Calculations on monoclinic BiS4Sb3Te2 (space group Cm) (+2% uniaxial strain along [010], other dimensions held) with HSE06+D3(BJ) yield a calculated bandgap of 0.94 eV. Calculations on tetragonal Co2MnTi (space group P4/mmm) with PBEsol yield an intrinsic resistivity at 300 K of 15.0 micro-ohm cm.